Calculated properties

MoPt2-type VPt2, -1.5% biaxial strain parallel to (010)
functional: PBEsol+DMFT
largest long-lived d-shell local moment in the paramagnetic state: 0.284 Bohr magnetons
largest equal-time local magnetic moment of any d shell: 1.899 Bohr magnetons
mass enhancement m*/m: 1.244

tetragonal Rh2NiGa (P4/mmm)
functional: DFT-r2SCAN
density of states at the Fermi level: 0.49 per eV per atom

Sc3Rh (Pnma), (110) surface, 7.8 Å film
functional: SG4
remark: doubtful: it includes the strain energy of another functional's geometry
surface energy σ: 1.5 J m-2

monoclinic EuGd2BeO5 (P21/c)
functional: DFT-r2SCAN
mean Bader atomic volume of europium: 16.5 Å^3
mean Bader atomic volume of gadolinium: 13.7 Å^3
mean Bader atomic volume of beryllium: 1.3 Å^3
mean Bader atomic volume of oxygen: 12.6 Å^3

orthorhombic La2CuAu3 (Fmmm)
functional: DFT-r2SCAN
La 5d projected DOS at the Fermi level (states/eV per La atom): 1.07
La 4f projected DOS at the Fermi level (states/eV per La atom): 0.14
Cu 3d projected DOS at the Fermi level (states/eV per Cu atom): 0.071
Au 5d projected DOS at the Fermi level (states/eV per Au atom): 0.058

monoclinic ordered MoIn0.5Ga0.5O3 (Pm)
functional: DFT-HSE06
highest spin magnetic moment among all atomic sites: 1.316 Bohr magnetons

cubic BaPdSi (P213), v_Si^{0}, Si-rich
functional: DFT-r2SCAN
formation energy of the unrelaxed defect: 2.69 eV
net moment change: 0.0 Bohr magnetons

IrSiS (P21/c)
functional: DFT-r2SCAN
rate of change of the band gap with pressure: 13.5 meV/GPa
calculated band gap volume deformation potential: -2.28 eV
calculated change in the smallest direct energy gap per unit volumetric strain: -2.23 eV
inverse volume compressibility: 168 GPa

tetragonal Ti6AlSn (P4/mmm)
functional: DFT-r2SCAN
formation energy from the elements: -0.3 eV/atom

ScZr2Ru4Al (R-3m)
functional: DFT-r2SCAN
ε_2 at 3 eV excluding the intraband (Drude) term: 19
ε_2 at 5 eV excluding the intraband (Drude) term: 14

LiAgSe (P63/mmc)
functional: N12-SX
calculated energy gap: 0.5 eV

Zr2Ru12Si7 (P-6)
functional: DFT-r2SCAN
per-atom electron population of the occupied Zr(4d) states: 2.8
occupied Zr 4d band center relative to the Fermi level: -2.22 eV
per-atom electron population of the occupied Ru(4d) states: 7.4
occupied Ru 4d band center relative to the Fermi level: -2.63 eV
per-atom electron population of the occupied Si(3p) states: 2.7
occupied Si 3p band center relative to the Fermi level: -3.99 eV

corundum-type Ti2O3 (R-3c), Sb substituting for Ti, 1 in 16
functional: DFT-r2SCAN
a-axis lattice constant: 5.157 angstrom
unit-cell parameter c: 13.76 angstrom
mean distance between the dopant and its 6 nearest neighbours: 2.212 angstrom
relative change in mean atomic volume: 2.435 %

tetragonal Ba4Sn3O10 (I4/mmm), T/K = 300
functional: DFT-r2SCAN
median mean free path Λ of thermal energy carriers: 23 nm
median velocity of the phonons responsible for heat conduction: 2.9 km s⁻¹
median lifetime of the phonons responsible for heat conduction: 8.5 ps

monoclinic CrO2F2 (P21/c)
functional: r²SCAN+rVV10
ratio of bulk modulus to shear modulus: 1.34
longitudinal speed of sound: 3.57 km s⁻¹
transverse speed of sound: 2.18 km s⁻¹
mean sound speed: 2.41 km s⁻¹
Debye temperature (Θ_D): 312 K
minimum lattice thermal conductivity: 0.83 W/mK

Ca2S (R-3m)
functional: r²SCAN+rVV10
density of states at the Fermi level: 0.37 per eV per atom